Calculated properties

Compound & Functional & Remark & Young contact angle θ$_{Y}$ [degrees] \\
\hline
NiAl(110) on LaOBr(001) (matlockite structure) & r2SCAN+rVV10 & this method failed a lab check: a work of adhesion's change between two substrates & 153 \\